compound & symmetry & case & measured & method & remark & heat of formation [eV atom⁻¹] \\
\hline
Al$_2$NiRh & Cmmm & - & - & DFT (LDA) & doubtful: it includes the strain energy of another functional's geometry & -0.84 \\
Mg$_2$Li$_2$AsP & P-4m2 & superlattice, 2/2 stacking & - & DFT-PBEsol & - & -0.75 \\
ordered HfGa$_{0.5}$Al$_{1.5}$ & R-3m & - & - & TM & - & -0.50 \\
Hg$_6$CdSeTe$_6$ & Imm2 & - & - & hybrid DFT (HSE06) & - & -0.34 \\
Pd$_8$Hf & I4/mmm & - & - & AM05 & - & -0.45 \\
GaTlO$_2$Cl$_2$ & C2/c & - & - & r²SCAN+D3(BJ) & - & -1.31 \\
GaNi$_3$C & Pm-3m & - & - & hybrid DFT (HSE06) & - & -0.11 \\
Rh$_4$MgSr$_2$Sb$_3$ & P-4m2 & - & - & DFT (r2SCAN) & - & -0.77 \\
monoclinic tungsten dioxide & - & - & formation enthalpy -562.8 kJ/mol & r²SCAN+rVV10, corrected for spin-orbit coupling & - & -2.12 \\
vanadium(III) bromide & C2/m & ferromagnetically ordered & VBr3 (BiI3 type, R-3): formation enthalpy -447 kJ/mol, or -1.16 eV/atom & DFT (LDA) & doubtful: it includes the strain energy of another functional's geometry & -1.13 \\
vanadium(III) phosphate & Pnma & - & - & r²SCAN+U & - & -2.57 \\
CuK$_2$P & Cmcm & - & - & r²SCAN+rVV10 & - & -0.43 \\